chalcopyrite copper indium ditelluride by SCAN+rVV10 => unit cell volume (Z = 4) 471.7 Å³, volume per atom 29.48 Å³
PdTl2F6 in P-3m1, #164 by LDA => unit cell volume 128.3 Å³, number of atoms in the cell 9
Ag2CdZn3Ga2S8 in P1 by SevenNet-0 (machine-learned potential) => unit cell volume 350.5 Å³, number of atoms in the cell 16
AlSb in P63/mmc by PET-OMAD-S (machine-learned potential) => unit cell volume 92.27 Å³, number of formula units Z 2, volume per atom 23.07 Å³
HfCuIr2Co2Al2 in P-4m2, #115 by PET-OMAD-S (machine-learned potential) => unit cell volume 105.8 Å³, number of atoms in the cell 8
Nb4Rh4Bi3Sb in P-43m, #215 by PBEsol => unit cell volume 242.5 Å³, number of atoms in the cell 12, volume per atom 20.21 Å³
KRuO3 in R-3m by r2SCAN => unit cell volume (hexagonal axes, 30 atoms) 426.9 Å³
Cu2NbAs2 in P-3m1, #164 by r2SCAN => unit cell volume 81.27 Å³, number of formula units Z 1, volume per atom 16.25 Å³